Simulation summary

At the r²SCAN level, Ni5Ir in C2/m shows a net moment of 0.81 μB per atom.
According to r²SCAN, GdFe2Ge2 in I4/mmm (remark: the magnetic order is undecided) has a net moment of 2.47 μB per atom.
At the r2SCAN+U level, GaCrAsO6 in P42nm shows a net moment of 0.22 μB per atom.
At the r²SCAN level, NaMn2P2 in P-3m1 shows a net moment of 0.00 μB per atom.
At the r2SCAN+rVV10 level, VMoS4F in P1 (remark: the magnetic order is undecided) shows a net moment of 0.14 μB per atom.
According to HISS, ZrCo5 in F-43m has a net moment of 1.30 μB per atom.
According to r2SCAN+U+rVV10, TiCF7 in P1 has a net moment of 0.00 μB per atom.
At the r²SCAN level, La3CuZn in Cmcm shows a net moment of 0.00 μB per atom.
According to r2SCAN+rVV10, Sr2CaN in Immm has a net moment of 0.11 μB per atom.
At the r²SCAN level, D019 trititanium aluminide shows a net moment of 0.00 μB per atom.
According to r2SCAN+U, CaMoF5 in C2/c has a net moment of 0.43 μB per atom.
At the PBEsol+SOC level, BaMn2In2 in I4/mmm shows a net moment of 0.00 μB per atom.
At the r²SCAN level, Y2PtSn2 in C2/m shows a net moment of 0.06 μB per atom.
According to r²SCAN, Sr2Rh3O8 in C2/m has a net moment of 0.00 μB per atom.
At the r²SCAN level, Ag3(AsO4)2 in P-1 shows a net moment of 0.08 μB per atom.
According to PBEsol, the (100) surface of rutile CrO2 in P42/mnm (8.8 Å film) has a net moment of 0.67 μB per atom.
At the r2SCAN+rVV10 level, Ca5Ga2Sb6 in Pbam shows a net moment of 0.00 μB per atom.
At the r²SCAN level, Rb2Sn2O3 in P42/nnm shows a net moment of 0.00 μB per atom.
At the r2SCAN+D3(BJ) level, W2TiS2Se2Te2 in P3m1 shows a net moment of 0.13 μB per atom.
According to PBEsol, Fe2Pt3Cu2 in C2/m has a net moment of 0.92 μB per atom.
According to r²SCAN, V12Al3As in Pmmm has a net moment of 0.00 μB per atom.
At the r2SCAN+rVV10 level, KNF5 in C2/m shows a net moment of 0.14 μB per atom.
At the r²SCAN level, Yb4Ge3O9F6 in Cmcm shows a net moment of 0.18 μB per atom.
At the r²SCAN level, Zr2Nb3N6 in P63/mcm shows a net moment of 0.00 μB per atom.